Formula  Space group  Functional  Result
V3Cr  Fm-3m  r²SCAN  orientation-averaged linear thermal expansion coefficient αL(300 K) 7.792 ppm/K; Grüneisen γ(300 K) 1.620; Cp at 300 K 95.68 J/(mol K); S(298.15 K) 108.40 J/(mol K)
orthorhombic SrYCu10 intermetallic  Pmmm  r²SCAN  E_hull 2 meV per atom; atomisation energy per atom 3.86 eV/atom; density of states at the Fermi level 0.46 per eV per atom; bare linear specific-heat coefficient γb 12.8 mJ/(mol K²); density 7.45 g/cm3